First-principles data

compound & space group & theory & result \\
\hline
ScInCO & R$\bar{3}$m & r2SCAN & conventional cell volume (hexagonal axes, 24 atoms) 336.1 Å³ \\
WPBr & P$\bar{6}$m2 & PBE+D3(BJ) & conventional cell volume 106.5 Å³; number of atoms in the cell 6 \\
ordered Cs$_{0.5}$Rb$_{1.5}$PbSn & Pm & LDA & conventional cell volume 318.6 Å³; number of atoms in the cell 8 \\
AlCr2Nb3O12 & P2/c & r2SCAN & conventional cell volume (Z = 2) 375.8 Å³; volume per atom 10.44 Å³ \\
BaBi$_2$S$_4$ & Cmcm & r2SCAN+rVV10 & conventional cell volume 761.3 Å³; number of atoms in the cell 28 \\
Sc$_3$Ga$_4$Si$_2$ & P$\bar{6}$2m & r2SCAN+SOC & conventional cell volume 155.7 Å³; number of atoms in the cell 9 \\
Ba$_2$Zn$_2$Bi$_2$O & P6$_3$/mmc & r2SCAN+rVV10 & conventional cell volume 382.5 Å³; number of formula units Z 2 \\
Bi$_4$Ta$_{18}$O$_{13}$ & P4/mmm & r2SCAN & conventional cell volume 548.1 Å³; number of atoms in the cell 35; volume per atom 15.66 Å³ \\